r2SCAN predicts that orthorhombic As2Pd5Sr (space group Immm) has a nearest neighbours (Pd–As) of 2.40 Å and a nearest neighbours (Sr–As) of 3.22 Å.